Calculated properties

According to r2SCAN, K5Hf2F13 in C2/m has a number of electrons in occupied 3p states per K atom of 6.0, a centre of gravity of the occupied K 3p states with respect to the top of the valence band of -9.25 eV, a number of electrons in occupied 5d states per Hf atom of 1.4, a centre of gravity of the occupied Hf 5d states with respect to the top of the valence band of -2.44 eV, a number of electrons in occupied 2p states per F atom of 5.7 and a centre of gravity of the occupied F 2p states with respect to the top of the valence band of -1.31 eV.